compound, space group, method, unit-cell volume (4 atoms) [Å³]
AuAg, P-3m1, MACE-MPA-0 (machine-learned potential), 71.95